First-principles data

Sn3Hf5Ge (P63/mcm) by r2SCAN => avg. Im ε_inter for λ from 800 to 2500 nm 25
amorphous Sn74Zn17Ge9 oxide by r²SCAN+rVV10 (remark: a learned potential made the glass; this method failed its lab check; its conductivities tend to be low) => κAF(600 K) 0.888 W/m-K
MgCoCm2O6 (P21/c) by r²SCAN+U => M_tot 0.00 μB per formula unit
FeLaSi (P4/nmm), -1.5% (100) biaxial strain by PBEsol+DMFT => largest long-lived d-shell local moment in the paramagnetic state 0.283 μB, largest instantaneous d-shell moment m_inst 1.719 μB, quasiparticle mass enhancement 1.240
AlPtSi (F-43m) by r2SCAN => mean Pt Bader volume 29.0 Å³, mean Al Bader volume 5.5 Å³, mean Si Bader volume 14.3 Å³
SiTe (silicon monotelluride) (Cmc21) by r²SCAN+D4 => volume per atom 29.0 Å³ per atom
tetradymite-type Bi2Te2Se (R-3m), Te-on-Bi antisite, defect formation energy minimized over growth conditions by r²SCAN+rVV10 with HSE06 band edges (remark: further charges may be stable) => E_f(q = +1, EF = E_VBM) 0.09 eV, E_f(q = 0, EF = E_VBM) 0.80 eV, E_f(q = -1, EF = E_VBM) 1.56 eV
ordered CdSe0.75S0.25 (Pmn21) by HSEsol => calculated smallest direct band-gap energy Eg,dir 1.62 eV, calculated band gap with SOC 1.51 eV, volumetric mass density 5.51 g/cm3, signed distance to the hull of all other phases (positive above) 2 meV atom⁻¹